Simulation summary

Calculations on MoZn4In8Sn3Sb15Te (space group Cm) with r2SCAN+rVV10 yield an E_form of -0.08 eV/atom.
With r2SCAN+rVV10, we obtain for C26H22N6S8 (space group P-1) a S 3p electron count per atom (filled states) of 3.8 and a sulfur 3p band centre (filled states only, Fermi level at zero) of -4.51 eV.
With r²SCAN, we obtain for Zr2Rh (space group I4/mmm) a ρλ along the worst axis of 16.7 ×10⁻¹⁶ Ω m².
Calculations on Bi3SbS6 (space group Cmc21) with r2SCAN+rVV10 yield a volume of 26.2 Å3/atom.
With r2SCAN+rVV10, we obtain for the (113) surface plane of UP2S7 (space group Fddd) (top layer half a plane of S, then S, half a plane of S and PS) a γ_surf of 0.50 J m⁻².
Calculations on CrB(010) on SrBiO3(010) with r2SCAN+rVV10 yield a shortest nearest-neighbor distance across the interface of 1.69 Å and an interface dipole of -0.18 eV.
Calculations on VMnFeRu (space group F-43m) with r²SCAN yield a Ru 4d electron count per atom (filled states) of 7.4 and a ruthenium 4d band centre (filled states only, Fermi level at zero) of -3.08 eV.
With HSE, we obtain for Cu(IO3)2·2H2O (space group P2_1/c) a theoretical Eg (monolayer) of 3.99 eV.
Calculations on post-titanite CaGe2O5 with r²SCAN yield an a-axis thermal pressure coefficient at 300 K of 3.3 MPa/K, a compressive thermal stress along b per unit temperature rise in a fixed cell at 300 K of 3.0 MPa/K and a c-axis thermal pressure coefficient at 300 K of 3.6 MPa/K.
With MACE-MPA-0 (machine-learned potential), we obtain for Mo2TiZr2N5 (space group R3m) a single-crystal elastic constant C44 of 115.4 GPa, a Voigt-Reuss-Hill Poisson ratio ν_VRH of 0.336, a polycrystalline longitudinal elastic wave velocity vl of 6.750 km s⁻¹, a transverse elastic wave velocity in the polycrystal of 3.352 km s⁻¹ and a Debye temperature from elastic wave velocities of 502.9 K.
With r²SCAN, we obtain for CaAgGa (space group C2/m) an elastic modulus c46 of 6.3 GPa.
Calculations on a (110)-oriented film of Ti4FeNi (roughly 8 angstroms thick) with r²SCAN yield an E_vac − EF of 4.13 eV.
Calculations on Pt3Se2 (space group R32) with r²SCAN yield an absorption cross section per unit volume of a small sphere in water from 400 to 700 nm of 18 μm²/μm³ and an absorption cross section per unit volume of a small sphere in water from 700 to 1350 nm of 4.0 μm²/μm³.
Calculations on Ca2LaIr (space group Cmcm) with r2SCAN+rVV10 yield a layer thickness z_max − z_min from atomic coordinates of 4.35 Å, a bulk layer spacing d of 6.53 Å and a shortest interlayer contact distance d_min of 4.08 Å.
With HSE, we obtain for Ca2MnN3 (space group C2/c) a theoretical Eg of 1.78 eV.
Calculations on SrBi5O9 (space group P1) with r2SCAN+rVV10 and HSE06 (remark: signs depend on the cell's orientation) yield a piezoelectric stress constant (e31) of 0.77 C/m2, a piezoelectric stress constant (e32) of 1.34 C/m2, a piezoelectric stress constant (e33) of 0.94 C/m2, a piezoelectric stress constant (e34) of 0.01 C/m2, a piezoelectric stress constant (e35) of 0.02 C/m2 and a piezoelectric stress constant (e36) of -0.09 C/m2.
Calculations on La5Si2 (space group C2/c) with r²SCAN yield a calculated density of 5.54 g/cm³.
Calculations on AgZnIn2 (space group Amm2) with r²SCAN yield an elastic modulus c44 of 17.0 GPa, an elastic modulus c55 of 30.4 GPa and an elastic modulus c66 of 26.0 GPa.
Calculations on the (110) surface of AgGaSe2 (space group Pmn21) (ending in Ag over Se) with r2SCAN+rVV10 yield a tensile surface stress τ averaged over in-plane directions of 0.0 N/m.
Calculations on the niobium vacancy (VNb) in HfNb3O6 (space group R-3) with HSE (remark: further charges may be stable) yield an ε(0/1+) − Ev of 0.47 eV, an Ec − ε(0/1+) of 1.54 eV, an ε(1-/0) − Ev of 0.96 eV, an Ec − ε(1-/0) of 1.04 eV, an ε(2-/1-) − Ev of 1.43 eV and an Ec − ε(2-/1-) of 0.58 eV.
Calculations on Ta2FeCoCu4 (space group Cmmm) with EAM (force field) yield a lowest zone-center optical phonon frequency (negative if imaginary) of 68.69 cm^-1.
With r²SCAN, we obtain for CePt3 (space group Pm-3m) a NN Ce–Pt separation of 2.93 Å.
With HSE, we obtain for KCuS (space group Pnma) a theoretical Eg of 2.94 eV.
With r2SCAN + SOC, we obtain for hole-type charge carriers in ordered AlSb0.75As0.25 (space group P-43m) (remark: The undoped crystal's own electrons and holes change the coefficient by 10 μV/K or more up to 10¹⁸ per cm³ at 900 K, and the second set's often at heavier doping and lower temperature too. Those values hang on the gap, and on giving electrons and holes the same relaxation time. r2SCAN usually makes a gap too narrow. HSE06 gives these bands a gap of 1.23 eV) a peak thermoelectric power factor per relaxation time at 600 K for a thermopower magnitude of 100 μV/K or more of 20 ×10¹⁰ W/(m K² s) and a peak thermoelectric power factor per relaxation time at 900 K for a thermopower magnitude of 100 μV/K or more of 43 ×10¹⁰ W/(m K² s).